formula	space group	system	functional	transition level above valence band (+2/0) [eV]	transition level below conduction band (+2/0) [eV]	transition level above valence band (0/-1) [eV]	transition level below conduction band (0/-1) [eV]	transition level above valence band (-1/-2) [eV]	transition level below conduction band (-1/-2) [eV]
HgBeSe2	I-42d	missing mercury atom	r2SCAN with HSE06 band edges	0.37	1.49	0.41	1.45	0.59	1.27